Computed values

| Formula | Symmetry | Theory | Remark | ω_max(Γ) [cm-1] |
|---|---|---|---|---|
| NiPtF6 | No. 148 | PBEsol+U | without LO-TO splitting | 610 |